DFT results

Task: estimate the r2SCAN+rVV10 result for tetragonal CdMg<sub>2</sub>Se<sub>4</sub>Zn (I-42m).
Answer: elastic constant (C11) 70.5 GPa, elastic constant (C12) 48.6 GPa, elastic constant (C13) 47.9 GPa, elastic constant (C33) 67.8 GPa, elastic constant (C44) 26.9 GPa and elastic constant (C66) 27.5 GPa

Q: What does r2SCAN+U give for tetragonal CaF<sub>4</sub>Mn (P4/nbm) (remark: elastically unstable)?
A: The elastic constant (C11) is 134 GPa, the elastic constant (C12) is 35.2 GPa, the elastic constant (C13) is 46.8 GPa, the elastic constant (C33) is 162 GPa, the elastic constant (C44) is -20.7 GPa and the elastic constant (C66) is 22.6 GPa.

Task: estimate the r2SCAN+rVV10 result for C3H9Br2N (P21/c).
Answer: elastic constant (C11) 17.9 GPa, elastic constant (C12) 10.3 GPa, elastic constant (C13) 11.7 GPa, elastic constant (C22) 18.6 GPa, elastic constant (C23) 7.8 GPa and elastic constant (C33) 19.3 GPa

Q: What does r2SCAN meta-GGA give for orthorhombic Au<sub>3</sub>Cu<sub>4</sub>Zn<sub>4</sub> (Immm)?
A: The elastic constant (C44) is 73.9 GPa, the elastic constant (C55) is 53.0 GPa and the elastic constant (C66) is 74.3 GPa.

Q: What does r2SCAN+rVV10 give for RhGe2Te2Se2 (C2/m)?
A: The elastic constant (C11) is 131 GPa, the elastic constant (C12) is 29.3 GPa, the elastic constant (C13) is 29.7 GPa, the elastic constant (C22) is 112 GPa, the elastic constant (C23) is 32.3 GPa and the elastic constant (C33) is 44.3 GPa.

Task: estimate the r2SCAN meta-GGA result for triclinic BiO<sub>11</sub>Sr<sub>2</sub>V<sub>3</sub> (P-1).
Answer: elastic constant (C45) -1.4 GPa, elastic constant (C46) -3.0 GPa and elastic constant (C56) -0.7 GPa

Q: What does r2SCAN meta-GGA give for tetragonal FePt<sub>5</sub> (P4/mmm)?
A: The elastic constant (C11) is 403 GPa, the elastic constant (C12) is 136 GPa, the elastic constant (C13) is 203 GPa, the elastic constant (C33) is 330 GPa, the elastic constant (C44) is 75.9 GPa and the elastic constant (C66) is 35.4 GPa.

Task: estimate the r2SCAN meta-GGA result for orthorhombic Al<sub>5</sub>CuY<sub>6</sub> (Cmmm).
Answer: elastic constant (C11) 137 GPa, elastic constant (C12) 7.3 GPa, elastic constant (C13) 57.3 GPa, elastic constant (C22) 140 GPa, elastic constant (C23) 53.3 GPa and elastic constant (C33) 92.1 GPa

Task: estimate the r2SCAN meta-GGA result for cubic calcium scandate (CaSc<sub>2</sub>O<sub>4</sub>) (Fd-3m).
Answer: elastic constant (C11) 183 GPa, elastic constant (C12) 126 GPa and elastic constant (C44) 77.2 GPa

Task: estimate the r2SCAN+U result for triclinic CaO<sub>12</sub>V<sub>4</sub>Zn<sub>3</sub> (P-1).
Answer: elastic constant (C11) 345 GPa, elastic constant (C12) 163 GPa, elastic constant (C13) 150 GPa, elastic constant (C22) 354 GPa, elastic constant (C23) 139 GPa and elastic constant (C33) 360 GPa

Task: estimate the r2SCAN meta-GGA result for orthorhombic AlAuTb (Pnma).
Answer: elastic constant (C44) 71.0 GPa, elastic constant (C55) 40.7 GPa and elastic constant (C66) 45.7 GPa

Task: estimate the r2SCAN meta-GGA result for tetragonal Al<sub>2</sub>CoFeIr<sub>2</sub>V<sub>2</sub> (P-4m2).
Answer: elastic constant (C11) 377 GPa, elastic constant (C12) 93.5 GPa, elastic constant (C13) 171 GPa, elastic constant (C33) 283 GPa, elastic constant (C44) 139 GPa and elastic constant (C66) 62.3 GPa